With DFT (PBEsol), we obtain for GaAlB2As4 (space group Pm) a volume of the conventional unit cell of 144.0 Å³, a number of atoms in the cell of 8 and a volume per atom of 18.01 Å³.
With DFT (r2SCAN), we obtain for Au14Ba13As14 (space group P-3) a cell volume of 1151 Å³ and a number of formula units Z of 1.
With CHGNet 0.3.0 (machine-learned potential), we obtain for ordered Si0.5Sn0.5 (space group Fm-3m) a unit cell volume of 193.0 Å³, a number of atoms in the cell of 8 and a volume per atom of 24.12 Å³.
Calculations on C7H13NO8 (space group P21) with r2SCAN+rVV10 yield a unit-cell volume of 488.9 Å³ and a number of formula units Z of 2.
With r2SCAN+U, we obtain for Fe2BP3O12 (space group P63/m) a unit cell volume (36 atoms) of 416.2 Å³.
With rev-vdW-DF2, we obtain for Ge2Si5C5 (space group P3m1) a volume of the conventional unit cell of 150.9 Å³ and a number of formula units Z of 1.
With DFT (PBEsol), we obtain for ZnSnGe2N4 (space group Cm) a unit cell volume of 213.3 Å³, a number of atoms in the cell of 16 and a volume per atom of 13.33 Å³.
Calculations on Pt2Y (space group Fd-3m) with DFT (r2SCAN) yield a unit-cell volume of 447.1 Å³, a number of formula units Z of 8 and a volume per atom of 18.63 Å³.
Calculations on RhSc3 (space group Pnma) with PET-OMAD-S (machine-learned potential) yield a unit cell volume (Z = 4) of 330.9 Å³.
Calculations on Al3B5As8 (space group Cm) with DFT-LDA yield a volume of the conventional unit cell (32 atoms) of 542.0 Å³.
With hybrid DFT (HSE06), we obtain for NiBaF6 (space group R-3m) a unit cell volume (hexagonal axes) of 328.9 Å³, a number of atoms in the cell of 24 and a volume per atom of 13.71 Å³.
With HISS+SOC, we obtain for ordered Ba0.5Ca0.5Mg (space group C2/m) a volume of the unit cell of 297.2 Å³ and a number of atoms in the cell of 8.
Calculations on Ba2SI2 (space group C2/m) with PET-OMAD-S+D3(BJ) (machine-learned potential) yield a volume of the conventional unit cell of 388.0 Å³ and a number of atoms in the cell of 10.
With PET-MAD-S 1.6 (machine-learned potential), we obtain for FeB-type TiSi (space group Pnma) a cell volume (Z = 4) of 118.6 Å³.
Calculations on CsK3Hg4Sb4 (space group P2/m) with PET-OMat-S (machine-learned potential) yield a volume of the conventional unit cell of 456.5 Å³, a number of atoms in the cell of 12 and a volume per atom of 38.04 Å³.
Calculations on B1 PbTe with PET-OMat-S (machine-learned potential) yield a unit-cell volume (Z = 4) of 284.0 Å³.